DFT results

ZnBeS2 [I-42d] by r2SCAN -> hole effective mass m_h* in the (001) plane 0.79 m_e, hole mass parallel to the c-axis 0.79 m_e
Tl2CuAuCl6 [I4/mmm] by r2SCAN+rVV10 shifted to the HSE06 gap -> photon energy at which the direct absorption coefficient reaches 10 μm⁻¹ 0.63 eV, ideal solar cell efficiency for a 0.5 μm thick absorber with direct absorption only 12.8 %
CsSrCrS4 [P2_1/m] by r2SCAN+rVV10 -> m(Cr) 1.07 μ_B
Li4CoHfO6 [C2] by r2SCAN+U -> m_e* at 6° from [101] 2.0 m_e, conduction-band effective mass along b 4.3 m_e, m_e* at 6° from [10−1] 16 m_e
Hg4STe3 [Cm] by Stillinger-Weber (force field) -> bulk modulus B_0 47 GPa
Pb2OsF8 [P-1] by r2SCAN+rVV10 -> E_f -2.3 eV per atom
Co2NbSe3 [P2_1/m] by r2SCAN+rVV10 -> n(Co 3d) per atom summed over filled states 7.7, centre of gravity of the occupied Co 3d states with respect to the Fermi energy -2.63 eV, n(Nb 4d) per atom summed over filled states 4.2, centre of gravity of the occupied Nb 4d states with respect to the Fermi energy -3.48 eV, n(Se 4p) per atom summed over filled states 4.5, centre of gravity of the occupied Se 4p states with respect to the Fermi energy -4.13 eV
ZnBeSe2 [P-4m2] by r2SCAN -> mean energy of the longitudinal polar phonons 43 meV
Pb2GeBr6 [P-31m], sheet, 4 layers by rVV10 -> conduction-band effective mass 0.29 m_e
monoclinic CoAs2, holes by r2SCAN + spin-orbit coupling (remark: The undoped crystal's own electrons and holes change the coefficient by 10 μV/K or more up to 10¹⁸ per cm³ at 300 K, up to 10²⁰ at 600 K and up to 10²⁰ at 900 K, and the second set's often at heavier doping and lower temperature too. Those values, of which some even have their sign reversed, hang on the gap, and on giving electrons and holes the same relaxation time. r2SCAN usually makes a gap too narrow. HSE06 gives these bands a gap of 0.28 eV) -> S (900 K, doping 1e+18 cm⁻³) -32 μV/K, S (900 K, doping 1e+19 cm⁻³) -16 μV/K, S (900 K, doping 1e+20 cm⁻³) 107 μV/K, S (900 K, doping 1e+21 cm⁻³) 121 μV/K
YSbF8 [P21/m], (001) surface, ending in half a plane of F over half a plane of F and Sb, from the bulk band edges by HSE06 -> surface electron affinity (EA) 5.1 eV
Sr2Sb2O2S3 [C2/m] by HSE06 + spin-orbit coupling -> undoped electrical conductivity over relaxation time at 900 K 0.00042 ×10¹⁸ per Ω m s
Ta5MnFe4 [P4/mmm] by r2SCAN + spin-orbit coupling -> magnetocrystalline anisotropy constant 1.51 MJ/m³, anisotropy energy E_ani 0.34 meV per magnetic atom, magnetocrystalline anisotropy field μ₀H_A 12 T, κ (magnetic hardness) 4.31, theoretical maximum energy product 20 kJ/m³, spin contribution to the magnetization 0.32 T
Ta2FeCo3 [R-3m] by r2SCAN -> n(Ta 5d) per atom summed over filled states 4.2, centre of gravity of the occupied Ta 5d states with respect to the Fermi energy -2.47 eV, n(Fe 3d) per atom summed over filled states 6.7, centre of gravity of the occupied Fe 3d states with respect to the Fermi energy -3.08 eV, n(Co 3d) per atom summed over filled states 7.7, centre of gravity of the occupied Co 3d states with respect to the Fermi energy -2.78 eV
MgAl2O4 spinel, Li_Mg by HSE06 (remark: further charges may be stable) -> free-to-bound emission linewidth at 300 K (electron capture in charge state 0) 0.85 eV
Hg3AsS4Cl [P6_3mc] by r2SCAN -> electron density-of-states effective mass 0.68 m_e, conduction band effective density of states N_c at 300 K 1.4e+19 cm⁻³, energy distance from the lowest conduction band to the next 0.37 eV, effective mass of holes 2.0 m_e, density of states effective mass of holes 4.8 m_e, VB effective density of states at 300 K 2.7e+20 cm⁻³
CaAgInF6 [P4_2nm] by r2SCAN -> conduction-band effective mass 0.56 m_e
In4S3 [Pnnm] by r2SCAN+rVV10 -> ⟨q_Bader⟩(In) 0.77 e, ⟨q_Bader⟩(S) -1.02 e
Y2Ga3Ge [Pmm2] by r2SCAN -> ⟨q_Bader⟩(Y) 1.61 e, ⟨q_Bader⟩(Ga) -0.69 e, ⟨q_Bader⟩(Ge) -1.15 e
Mn2Co2Al7 [C2/m], dilute Cu solute by r2SCAN (remark: it replaces Co) -> heat of solution ΔH_sol at the solubility limit -0.24 eV, volume change of the host lattice 1.7 Å³ per solute atom
MgZrPd2Ga2 [P-3m1] by r2SCAN -> n(Ga 4p) per atom summed over filled states 2.5, centre of gravity of the occupied Ga 4p states with respect to the Fermi energy -2.86 eV
hexagonal Pd2Ge [P-62m] by r2SCAN -> L* (CIELAB colour) 81, CIELAB a* (+ red, − green) -5, CIELAB b* 3, chroma C* 5
rhombohedral antimony telluride (0001)/rhombohedral CaPdF6(01-12) junction by r2SCAN+rVV10 -> interfacial work of separation 0.289 J m⁻², smallest cross-interface atomic separation 2.75 Å, interface dipole potential -1.20 eV
La2MnAl3 [R-3m] by r2SCAN -> L* (CIELAB colour) 82, CIELAB a* (+ red, − green) 1, CIELAB b* 1, chroma C* 1